DFT (r2SCAN) gives Li7Ga in #2 a formation energy from the elements of -0.12 eV/atom.